| Formula | Symmetry | Functional | Result |
|---|---|---|---|
| Bi3SbS3Te3 | Pm, #6 | r2SCAN+D3(BJ)-ATM | cell volume (10 atoms) 302.9 Å³ |
| YbAgGe | P-62m, #189 | r2SCAN+D4 | cell volume (Z = 3) 183.2 Å³ |
| TiIn3 | I4/mmm, #139 | r2SCAN meta-GGA | cell volume (8 atoms) 168.1 Å³ |
| SrPbCuO2F2 | Cmcm, #63 | HSE06 hybrid DFT | cell volume (28 atoms) 415.9 Å³ |